DFT results

crystal, symmetry, case, theory, remark, result
Yb2AgAuIn4, #38, -3% axial strain in the [010] direction, DFT-LDA, doubtful, electronic density of states near the Fermi level (within about 0.2 eV) 0.339 states/eV per atom
TaSnSi2CGe3, #8, -, r²SCAN, -, electronic density of states near the Fermi level (within about 0.2 eV) 0.289 states/eV per atom
Mn2Rh3Ge, #164, external pressure of 6 GPa, r²SCAN, -, electronic density of states near the Fermi level (within about 0.2 eV) 0.242 states/eV per atom; spin polarisation near the Fermi level 61.91 %; G_VRH 107.3 GPa; E_VRH 277.9 GPa; elastic stiffness constant C11 380.9 GPa; elastic stiffness constant C12 160.6 GPa
SrRh2SiAs, #107, "(100) face, 6.2 Å thick film", MS-B86bl, -, electronic density of states near the Fermi level (within about 0.2 eV) 0.499 states/eV per atom
Ti6MoFe, #139, +1.5% axial strain in the [001] direction, r²SCAN, -, "electronic density of states near the Fermi level (within about 0.2 eV) 1.223 states/eV per atom; total energy per atom referenced to zero strain 1.222 meV/atom; σ (uniaxial, tension positive) 2.099 GPa"
cobalt monoselenide (CoSe), -, "sheet, two monolayers stacked with a 180° twist, selenium above selenium", HSE, -, electronic density of states near the Fermi level (within about 0.2 eV) 0.593 states/eV per atom
orthorhombic SrCuO2, -, -2% isotropic strain within the (010) plane, r²SCAN+SOC, "doubtful: a missing or small moment may come from starting with too little spin, or none", electronic density of states near the Fermi level (within about 0.2 eV) 0.171 states/eV per atom
Pd3Cu5, #65, +1.6% axial strain in the [001] direction, HSEsol, doubtful: it relaxed to a cell whose proportions differ from the given one's by over 8%, "electronic density of states near the Fermi level (within about 0.2 eV) 0.230 states/eV per atom; total energy per atom referenced to zero strain -1.063 meV/atom; σ (uniaxial, tension positive) -1.345 GPa"
CuSnSb2, #122, -, N12-SX, -, electronic density of states near the Fermi level (within about 0.2 eV) 0.464 states/eV per atom
dinickel boride (Ni2B), #140, external pressure of 6 GPa, GGA-PBEsol, -, electronic density of states near the Fermi level (within about 0.2 eV) 0.594 states/eV per atom
TaNb2N3, P4/mmm, -, optB86b-vdW, -, electronic density of states near the Fermi level (within about 0.2 eV) 0.780 states/eV per atom
NbWAl, #107, -, GGA-PBEsol, -, electronic density of states near the Fermi level (within about 0.2 eV) 0.496 states/eV per atom; ⟨vF⟩ 3.968 10⁵ m/s; G_VRH 92.27 GPa; E_VRH 238.7 GPa; elastic stiffness constant C11 288.8 GPa; elastic stiffness constant C12 161.0 GPa
PdCoO2 delafossite, -, +1.6% isotropic strain within the (10-10) plane, HSE, -, electronic density of states near the Fermi level (within about 0.2 eV) 0.081 states/eV per atom; total energy per atom referenced to zero strain 8.650 meV/atom; half-trace of the in-plane stress tensor (compression negative) 8.329 GPa
RuSn2, #140, -, HSE, -, electronic density of states near the Fermi level (within about 0.2 eV) 0.468 states/eV per atom
A15 Ti3Ir, #223, -, r²SCAN, -, electronic density of states near the Fermi level (within about 0.2 eV) 1.249 states/eV per atom
Ni4Cu3, #146, -, rMS-RPBEl, -, electronic density of states near the Fermi level (within about 0.2 eV) 0.811 states/eV per atom; spin polarisation near the Fermi level -54.25 %; largest atomic spin magnetic moment 0.479 Bohr magnetons
Ti3MoC3N, #160, -1.5% isotropic strain within the (10-10) plane, GGA-PBEsol, -, electronic density of states near the Fermi level (within about 0.2 eV) 0.364 states/eV per atom; total energy per atom referenced to zero strain 9.015 meV/atom; half-trace of the in-plane stress tensor (compression negative) -10.03 GPa
Y2Ni6B, #225, "(111) face, 17.8 Å thick film", GGA-PBEsol, "doubtful: the average over energy may be far from the value at the Fermi level itself, and can even change the other way", electronic density of states near the Fermi level (within about 0.2 eV) 0.536 states/eV per atom
MnCoB2, #26, -, PBEsol+SOC, "doubtful: the average over energy may be far from the value at the Fermi level itself, and can even change the other way", electronic density of states near the Fermi level (within about 0.2 eV) 0.636 states/eV per atom
Cr5Si, #65, external pressure of 5 GPa, r²SCAN, doubtful, electronic density of states near the Fermi level (within about 0.2 eV) 0.407 states/eV per atom; spin polarisation near the Fermi level -80.39 %; largest atomic spin magnetic moment 2.126 Bohr magnetons
LaAuSi, #194, -, GGA-PBEsol, -, electronic density of states near the Fermi level (within about 0.2 eV) 0.548 states/eV per atom; G_VRH 44.71 GPa; E_VRH 116.3 GPa; elastic stiffness constant C11 187.6 GPa; elastic stiffness constant C12 74.18 GPa; elastic stiffness constant C13 70.59 GPa
BaLuTe2, P4/mmm, on the lattice of BaLaTe2, LAK, -, electronic density of states near the Fermi level (within about 0.2 eV) 0.682 states/eV per atom; ⟨vF⟩ 4.899 10⁵ m/s
Nb3Te2, #139, +1% isotropic strain within the (001) plane, DFT-LDA, -, electronic density of states near the Fermi level (within about 0.2 eV) 0.539 states/eV per atom
WRu3, Imm2, "-4.5% uniaxial strain along [001], other dimensions held", r²SCAN, -, "electronic density of states near the Fermi level (within about 0.2 eV) 0.740 states/eV per atom; ⟨vF⟩ 5.186 10⁵ m/s; total energy per atom referenced to zero strain 56.65 meV/atom; σ (uniaxial, tension positive) -29.83 GPa"
TaTiCo3Cu, R3m, +2.4% uniaxial strain along [0001], MS-B86bl, -, electronic density of states near the Fermi level (within about 0.2 eV) 1.173 states/eV per atom
Pt4GeSi, #123, -, r²SCAN+SOC, -, electronic density of states near the Fermi level (within about 0.2 eV) 0.270 states/eV per atom
Co3Cu, R-3m, "(11-20) surface, 4.9 Å film", HSE, "doubtful: the cells may be in different spin or electronic states, so their differences needn't come from the stated change", electronic density of states near the Fermi level (within about 0.2 eV) 0.189 states/eV per atom; spin polarisation near the Fermi level 37.51 %; largest atomic spin magnetic moment 2.243 Bohr magnetons
Nb6IrNi, Pm-3, -, rev-vdW-DF2, -, electronic density of states near the Fermi level (within about 0.2 eV) 0.809 states/eV per atom
layered LiMoO2, R-3m, -, SOGGA, -, electronic density of states near the Fermi level (within about 0.2 eV) 0.243 states/eV per atom; ⟨vF⟩ 6.530 10⁵ m/s
Mn2CoZn, P4mm, +1.5% biaxial strain in the (100) plane, HSE, -, electronic density of states near the Fermi level (within about 0.2 eV) 0.372 states/eV per atom; spin polarisation near the Fermi level -32.56 %; largest atomic spin magnetic moment 4.499 Bohr magnetons; total energy per atom referenced to zero strain 2.716 meV/atom; half-trace of the in-plane stress tensor (compression negative) 1.652 GPa
VMnIrNi, #47, -, WC, doubtful, electronic density of states near the Fermi level (within about 0.2 eV) 0.930 states/eV per atom; ⟨vF⟩ 2.954 10⁵ m/s; spin polarisation near the Fermi level -0.61 %; largest atomic spin magnetic moment 2.423 Bohr magnetons
Ru2RhCoAl4, #160, -, r²SCAN-L, -, electronic density of states near the Fermi level (within about 0.2 eV) 0.394 states/eV per atom